We ran r²SCAN on the cesium rubidium gallium fluoride CsRb2GaF6 (P-1, No. 2) and found that its Hill-averaged shear modulus GH is 7.18 GPa, its E_VRH is 20.08 GPa, its maximum phonon frequency at Γ (simulation cell) is 518.5 cm^-1, its ΔE_mix vs. P-1 Rb3GaF6 and P-1 Cs3GaF6 is 21.68 meV per atom, its isotropic Poisson ratio (VRH) is 0.399 and its polycrystalline longitudinal sound velocity is 3.204 km/s.

We ran r²SCAN on the Mg-Rh-Cu compound Mg4RhCu (P4/mmm, No. 123) and found that its Drude plasma frequency is 6.03 eV, its rms Fermi velocity ⟨v_F²⟩^(1/2) is 9.39 ×10⁵ m/s, its ρλ is 13.2 ×10⁻¹⁶ Ω m², its minimum plasma energy ħω_p is 5.54 eV, its highest plasma frequency ωp in any direction is 6.27 eV and its figure of merit ρλ along the optimal transport axis is 12.3 ×10⁻¹⁶ Ω m².

When the (101) surface of Hf2Pd2InSb (I-42d) (ending in half a plane of Pd over HfSb, from the bulk band edges) is calculated with r²SCAN, the surface ionization energy is 4.16 eV.

We ran r2SCAN+rVV10 on C10H26O6P2Sn (P-1) and found that its incompressibility is 11 GPa.

When a Ti (10-10) contact to 1L PtTe2 is calculated with r2SCAN+rVV10 (remark: the sheet didn't stay whole), the work of separation without relaxation is 3.45 J m⁻², the monolayer–substrate separation is 1.66 angstrom, the work function Φ of the contact is 3.96 eV and the VL shift on addition of the two-dimensional layer is 0.736 eV.

We ran r2SCAN+rVV10 on ZrAu2AsP (Pmmn) and found that its average volume per atom is 17.7 Å^3/atom.

When MoNi4 on InAs(110) is calculated with r²SCAN, the γ_int is 0.93 J m⁻².

When the Sc-Pd-Ni compound ScPdNi4 (F-43m, No. 216) is calculated with r²SCAN, the lattice constant a is 6.706 angstrom.

When mobile electrons in Ag2MgSiTe4 (I-42m, No. 121) is calculated with r2SCAN + SOC (remark: The undoped crystal's own electrons and holes change the coefficient by 10 μV/K or more up to 10¹⁸ per cm³ at 900 K, and the second set's often at heavier doping and lower temperature too. Those values hang on the gap, and on giving electrons and holes the same relaxation time. r2SCAN usually makes a gap too narrow. HSE06 gives these bands a gap of 1.22 eV), the (S²σ/τ)_max at T = 300 K is 5.6 ×10¹⁰ W/(m K² s), the (S²σ/τ)_max at T = 600 K is 17 ×10¹⁰ W/(m K² s) and the (S²σ/τ)_max at T = 900 K is 30 ×10¹⁰ W/(m K² s).

We ran r²SCAN on Ba2Ca3Al3Ge4 (P-62m) (remark: metallic, and in good metals electrons carry most of the heat) and found that its ratio of bulk to shear moduli (K/G) is 1.71, its longitudinal wave velocity is 4.47 km/s, its transverse sound velocity is 2.56 km/s, its average sound velocity is 2.85 km/s, its Debye temperature θD is 281 K and its theoretical minimum κL is 0.59 W m-1 K-1.

We ran r2SCAN + SOC on η-TiNi3 (P6_3/mmc, No. 194) (remark: The undoped crystal's own electrons and holes change the coefficient by 10 μV/K or more up to 10²¹ per cm³ at 300 K, up to 10²¹ at 600 K and up to 10²¹ at 900 K, and the second set's often at heavier doping and lower temperature too. Those values, of which some even have their sign reversed, hang on the overlap, and on giving electrons and holes the same relaxation time) and found that its a-axis electrical conductivity per relaxation time σ/τ of the undoped material at 300 K is 70 ×10¹⁸ per Ω m s, its a-axis electrical conductivity per relaxation time σ/τ of the undoped material at 600 K is 73 ×10¹⁸ per Ω m s, its a-axis electrical conductivity per relaxation time σ/τ of the undoped material at 900 K is 77 ×10¹⁸ per Ω m s, its c-axis electrical conductivity per relaxation time σ/τ of the undoped material at 300 K is 97 ×10¹⁸ per Ω m s, its c-axis electrical conductivity per relaxation time σ/τ of the undoped material at 600 K is 97 ×10¹⁸ per Ω m s and its c-axis electrical conductivity per relaxation time σ/τ of the undoped material at 900 K is 98 ×10¹⁸ per Ω m s.

When the zirconium tantalum nitride Zr3TaN4 (Pm-3m, No. 221) is calculated with r²SCAN, the total magnetic moment per atom is 0.00 Bohr magnetons per atom.